Calculated properties

SbPO$_{5}$ (Cc) was studied in PBE, where its cell volume V equals 490.3 Å³ and its number of formula units Z equals 4.
MoPt$_{4}$ (I4/m) was studied in MACE-MPA-0 (machine-learned potential), where its cell volume V equals 154.5 Å³, its number of atoms in the cell equals 10 and its volume per atom equals 15.45 Å³.
Within r2SCAN, K$_{4}$TlNp$_{3}$O$_{12}$ (Im$\bar{3}$m) is found to have a cell volume V (40 atoms) of 636.4 Å³ and a volume per atom of 15.91 Å³.
Within r2SCAN, LiTc$_{3}$Pt$_{2}$ (P$\bar{6}$m2) is found to have a cell volume V of 85.44 Å³ and a number of formula units Z of 1.
Within r2SCAN, Sr2As (I4/mmm) is found to have a cell volume V of 394.4 Å³ and a number of atoms in the cell of 12.
Au$_{2}$B (Pnnm) was studied in r2SCAN, where its cell volume V (6 atoms) equals 93.03 Å³ and its volume per atom equals 15.51 Å³.
Within PET-OMat-S (machine-learned potential), tantalum disilicide (TaSi$_{2}$) (I4/mmm) is found to have a cell volume V of 88.62 Å³ and a number of formula units Z of 2.
Within r2SCAN, CaSiN2 (P212121) is found to have a cell volume V (16 atoms) of 197.0 Å³ and a volume per atom of 12.31 Å³.
Pb6HgS6Se (R3m) was studied in HSE06, where its cell volume V (hexagonal axes) equals 1441 Å³, its number of formula units Z equals 3 and its volume per atom equals 34.31 Å³.
Cs$_{2}$MgCl$_{4}$ (Pnma) was studied in r2SCAN+rVV10, where its cell volume V equals 930.7 Å³ and its number of atoms in the cell equals 28.
LaW$_{2}$Si$_{2}$C (P4/mmm) was studied in r2SCAN, where its cell volume V (Z = 1) equals 98.22 Å³.
Mn3Al5 (P4/mmm) was studied in r2SCAN, where its cell volume V (Z = 1) equals 114.0 Å³.
Within PBEsol+D3(BJ), SrLiO$_{2}$ (P4/mmm) is found to have a cell volume V (Z = 1) of 51.16 Å³.
double perovskite Cs$_{2}$CuSbCl$_{6}$ was studied in PBEsol, where its cell volume V equals 1082 Å³ and its number of atoms in the cell equals 40.
CuPt-ordered InGaSb$_{2}$ was studied in MACE-MPA-0 (machine-learned potential), where its cell volume V (hexagonal axes) equals 395.6 Å³ and its number of atoms in the cell equals 12.
RaSr$_{3}$Sn$_{2}$ (Pmc2$_{1}$) was studied in r2SCAN, where its cell volume V (12 atoms) equals 492.7 Å³ and its volume per atom equals 41.06 Å³.